MACE-MPA-0 (machine-learned potential) run on Sc2In2AlN5 [R-3m], R-3m order with 0% unlike pairs finished: volume = 11.5 Å³ per atom
r²SCAN+SOC run on Cu2ZnSnSe2S2 [Fmm2], electrons (remark: The undoped crystal's own electrons and holes change the coefficient by 10 μV/K or more up to 10¹⁹ per cm³ at 600 K and up to 10¹⁹ at 900 K, and the second set's often at heavier doping and lower temperature too. Those values hang on the gap, and on giving electrons and holes the same relaxation time. r2SCAN usually makes a gap too narrow. HSE06 gives these bands a gap of 0.82 eV) finished: highest power factor over relaxation time (with a coefficient of at least 100 microvolt per K, 300 K) = 0.92 ×10¹⁰ W/(m K² s), highest power factor over relaxation time (with a coefficient of at least 100 microvolt per K, 600 K) = 12 ×10¹⁰ W/(m K² s)
DFT (r2SCAN) run on MgCr6Ge6 [Amm2] finished: bulk modulus = 89 GPa
hybrid DFT (HSE06) run on Tl2Ga2Sb2O7 [P-3m1] finished: calculated band gap = 3.92 eV
r²SCAN and r²SCAN+rVV10 run on BiAsN [Cm] finished: electronic permittivity = 10.1, ionic permittivity = 0.38, refractive index = 3.17, birefringence = 1.541, reflectance below the gap = 0.271, electronic polarisability = 15.6 Å³ per formula unit
r²SCAN+rVV10 run on AgSnSi2Te6 [C2/c] finished: electrons per atom (filled shells, Te 5s) = 1.8, band centre from the Fermi level (filled shells, Te 5s) = -11.18 eV, electrons per atom (filled shells, Te 5p) = 4.3, band centre from the Fermi level (filled shells, Te 5p) = -2.69 eV
DFT (r2SCAN) run on Li2CoCrS4 [C2/m] finished: mean Bader charge (Li) = 0.90 e, mean Bader charge (Co) = 0.85 e, mean Bader charge (Cr) = 1.40 e, mean Bader charge (S) = -1.01 e
DFT (r2SCAN) run on Pt5AgP2 [Immm] finished: states at Fermi level with spin-orbit coupling = 0.52 per eV per atom